{"compound": "CoPa6Cl15", "space_group": "Im-3m", "method": "r2SCAN+U+rVV10", "unit cell volume (Z = 2) [Å³]": 1302}
{"compound": "In3SbSeS", "space_group": "Cmcm", "method": "r2SCAN meta-GGA", "volume of the conventional unit cell [Å³]": 609.4, "number of atoms in the cell": 24, "volume per atom [Å³]": 25.39}
{"compound": "tetragonal ZrCo₃Al₂", "space_group": "P4/mmm, tetragonal", "method": "DFT (PBEsol)", "unit cell volume [Å³]": 75.82, "number of atoms in the cell": 6}
{"compound": "rhombohedral BaNiF₆ (barium hexafluoronickelate(IV))", "space_group": "R3̄m, rhombohedral", "method": "r2SCAN meta-GGA", "unit cell volume (hexagonal axes) [Å³]": 323.2, "number of atoms in the cell": 24}
{"compound": "tetragonal Ti₆Sn₇O₂₆", "space_group": "P4̄2₁m, tetragonal", "method": "r2SCAN meta-GGA", "cell volume [Å³]": 882.2, "number of formula units Z": 2}
{"compound": "tetragonal KCo₂Ge₂", "space_group": "I4/mmm, tetragonal", "method": "r2SCAN meta-GGA", "unit cell volume (Z = 2) [Å³]": 193.7}
{"compound": "hexagonal ZnTe (zinc telluride)", "space_group": "P6₄22, hexagonal", "method": "PET-MAD-S 1.6 (machine-learned potential)", "unit cell volume (Z = 3) [Å³]": 155.7, "volume per atom [Å³]": 25.95}
{"compound": "Lu6V36C35", "space_group": "C2/m", "method": "r2SCAN meta-GGA", "unit cell volume (Z = 2) [Å³]": 1609, "volume per atom [Å³]": 10.45}